Simulation summary

Task: estimate the DFT (r2SCAN) result for ordered Mg0.75Hg0.25S (Pmm2).
Answer: volume of the conventional unit cell (8 atoms) 187.1 Å³